DFT results

GGA-PBEsol gives Nb4MgC2As (space group P-6m2) a unit cell volume of 119.3 Å³ and a number of formula units Z of 1.

rev-vdW-DF2 gives SrPdAuSi2 (space group I-4m2) a unit cell volume of 191.4 Å³, a number of formula units Z of 2 and a volume per atom of 19.14 Å³.

GGA-PBE predicts that orthorhombic Mn3Sr2Ge5 (space group Ibam, orthorhombic) has a unit cell volume of 797.6 Å³ and a number of atoms in the cell of 40.

LDA predicts that Cu2SeBr2 (space group Pmmm) has a unit cell volume of 125.3 Å³, a number of atoms in the cell of 5 and a volume per atom of 25.06 Å³.